r2SCAN+U gives SrMo3(BO3)4 (P1, #1) an elastic constant (C44) of 43.8 GPa, an elastic constant (C55) of 38.6 GPa, an elastic constant (C66) of 44.1 GPa, an elastic constant (C14) of -2.9 GPa, an elastic constant (C15) of -14.9 GPa and an elastic constant (C16) of -19.1 GPa.
r²SCAN predicts that Y3Rh4Ge4 (Immm) has an elastic constant (C44) of 46.9 GPa, an elastic constant (C55) of 69.4 GPa and an elastic constant (C66) of 82.2 GPa.